First-principles data

Compound	Symmetry	System	Theory	Remark	Result
In2Li2SiSe6	Cc	Li monovacancy, Wyckoff site 4a, x = 0, y = 0.1, z = 0	DD-RSH-CAM	further charges may be stable	transition level above valence band (0/-1) 0.71 eV; transition level below conduction band (0/-1) 2.29 eV
NbSbO4	Pna21	Nb monovacancy	hybrid DFT (HSE06)	further charges may be stable	transition level above valence band (+3/-1) 1.11 eV; transition level below conduction band (+3/-1) 2.62 eV; transition level above valence band (-1/-3) 1.26 eV; transition level below conduction band (-1/-3) 2.47 eV; transition level above valence band (-3/-5) 1.62 eV; transition level below conduction band (-3/-5) 2.11 eV
orthorhombic ZnSiN2	-	N monovacancy, Wyckoff site 4a, x = 0.11, y = 0.15, z = 0.41	hybrid DFT (HSE06)	further charges may be stable	transition level above valence band (-1/-2) 4.70 eV; transition level below conduction band (-1/-2) 0.13 eV
δ-SrSiO3	-	Li-for-Sr substitution, Wyckoff position 2i (0.41, 0.77, 0.35)	DD-RSH-CAM	further charges may be stable	transition level above valence band (0/-1) 2.41 eV; transition level below conduction band (0/-1) 6.15 eV